PBEsol run on Si3GeSn2 [P3m1] finished: unit cell volume (6 atoms) = 150.3 Å³, volume per atom = 25.06 Å³
HSE06+D3 run on CGa₄Cl₆O [R3m, No. 160] finished: cell volume (hexagonal axes, 36 atoms) = 957.1 Å³, volume per atom = 26.59 Å³